Formula; Space group; Method; Elastic modulus C44 [GPa]; Poisson's ratio (Voigt–Reuss–Hill average); Longitudinal sound speed in the polycrystalline material [km s⁻¹]; Polycrystalline shear wave velocity [km s⁻¹]; θD from the mean sound velocity [K]
tetragonal Hg2 Se2 Te1 Zn1; I4̄m2, #119; PBEsol; 20.44; 0.360; 3.138; 1.468; 161.5